DFT results

formula, space group, case, theory, lowest optical phonon at the zone centre (negative if imaginary) [cm⁻¹]
Ti2CSi, No. 194, "biaxially strained by +1.5% in the (0001) plane, cell otherwise fixed", HISS, 122.4